Computed values

Within r²SCAN+rVV10, La$_{6}$CTe$_{5}$ [C2/m] is found to have an E$_{hull}$ of 29 meV/atom, a cohesive energy of 5.36 eV per atom, a density of states at the Fermi energy of 0.57 per eV per atom, a γ$_{band}$ of 16.1 mJ/(mol K²), a ρ of 6.50 g/cm^3 and a formation enthalpy with spin-orbit coupling of -1.559 eV per atom.
Within r²SCAN, CaMg2In4 [I4/mmm] is found to have an E$_{hull}$ of 65 meV/atom, a cohesive energy of 2.42 eV per atom, a density of states at the Fermi energy of 0.42 per eV per atom, a γ$_{band}$ of 7.00 mJ/(mol K²) and a ρ of 5.22 g/cm^3.
V2Pt [Fmmm] was studied in r²SCAN, where its E$_{hull}$ equals 169 meV/atom, its cohesive energy equals 5.39 eV per atom, its density of states at the Fermi energy equals 1.03 per eV per atom, its γ$_{band}$ equals 7.29 mJ/(mol K²), its ρ equals 11.69 g/cm^3 and its formation enthalpy with spin-orbit coupling equals -0.382 eV per atom.
Within r²SCAN, CrAlGe [F222] is found to have an E$_{hull}$ of 152 meV/atom, a cohesive energy of 3.65 eV per atom, a density of states at the Fermi energy of 0.38 per eV per atom, a γ$_{band}$ of 2.73 mJ/(mol K²) and a ρ of 5.79 g/cm^3.
ordered Ge$_{0.5}$Si$_{0.5}$ [Pmma] was studied in r²SCAN, where its entropy of lattice vibrations at 50 K equals 1.9 J/(mol K), its entropy of lattice vibrations at 100 K equals 6.8 J/(mol K), its entropy of lattice vibrations at 200 K equals 16.8 J/(mol K), its entropy of lattice vibrations at 298 K equals 24.7 J/(mol K), its entropy of lattice vibrations at 600 K equals 40.8 J/(mol K) and its entropy of lattice vibrations at 1000 K equals 53.2 J/(mol K).
Sc$_{2}$Co$_{3}$Au$_{4}$ [Fmmm] was studied in PBEsol+DMFT, where its electronic specific-heat coefficient γ equals 77.031 mJ/(mol K²).
Within r²SCAN, Ba2SrRuO6 [I4/m] is found to have an entropy of lattice vibrations at 50 K of 35 J/(mol K), an entropy of lattice vibrations at 100 K of 95 J/(mol K), an entropy of lattice vibrations at 200 K of 197 J/(mol K), an entropy of lattice vibrations at 298 K of 275 J/(mol K), an entropy of lattice vibrations at 600 K of 433 J/(mol K) and an entropy of lattice vibrations at 1000 K of 557 J/(mol K).
Experiment gives NbBr5 (phase not stated) a standard entropy of 258.8 J/(mol K) (298 K). NbBr$_{5}$ [P$\bar{1}$] was studied in r²SCAN+rVV10, where its entropy of lattice vibrations at 50 K equals 55.8 J/(mol K), its entropy of lattice vibrations at 100 K equals 120.6 J/(mol K), its entropy of lattice vibrations at 200 K equals 207.6 J/(mol K), its entropy of lattice vibrations at 298 K equals 264.0 J/(mol K), its entropy of lattice vibrations at 600 K equals 366.0 J/(mol K) and its entropy of lattice vibrations at 1000 K equals 442.2 J/(mol K).
Within PBEsol+DMFT, CrFe$_{2}$Pt [I$\bar{4}$m2] is found to have an electronic specific-heat coefficient γ of 42.52 mJ/(mol K²).
Hf$_{2}$ZrTaCo$_{8}$ [R3m] was studied in r²SCAN, where its E$_{hull}$ equals 63 meV/atom, its cohesive energy equals 5.54 eV per atom, its density of states at the Fermi energy equals 0.64 per eV per atom, its γ$_{band}$ equals 18.0 mJ/(mol K²), its ρ equals 11.29 g/cm^3 and its formation enthalpy with spin-orbit coupling equals -0.199 eV per atom.
Mg2NiO3 [C2/m] was studied in r²SCAN+U, where its C$_{V}$ at 50 K equals 4.8 J/(mol K), its C$_{V}$ at 100 K equals 30.0 J/(mol K), its C$_{V}$ at 200 K equals 85.2 J/(mol K), its C$_{V}$ at 298 K equals 113.4 J/(mol K), its C$_{V}$ at 600 K equals 139.2 J/(mol K) and its C$_{V}$ at 1000 K equals 145.8 J/(mol K).
NiAuSn$_{4}$ [P4/mmm] was studied in PBEsol+DMFT, where its electronic specific-heat coefficient γ equals 6.156 mJ/(mol K²).